Computed values

Compound  Space group  Theory  Result
SrHg2ZnO4  No. 140  DFT-HSE06  calculated minimum direct band gap 3.44 eV
Li2TeF6  P31m  DFT-HSE06  calculated minimum direct band gap 6.06 eV
BeMnSe2  I-42d  DFT-HSE06  calculated minimum direct band gap 3.49 eV
CoF2  No. 122  r2SCAN+U  calculated minimum direct band gap 4.10 eV
KOCN  No. 160  DFT-HSE06  calculated minimum direct band gap 6.04 eV
KC2N3  No. 63  HSE06+D3  calculated minimum direct band gap 4.50 eV; theoretical density 2.26 g/cm^3; energy above the convex hull of competing phases 43 meV atom⁻¹
Mn3Al2Si4  C222  DFT-r2SCAN  calculated minimum direct band gap 0.35 eV
Ba2AuBi  No. 225  DFT-r2SCAN  calculated minimum direct band gap 1.10 eV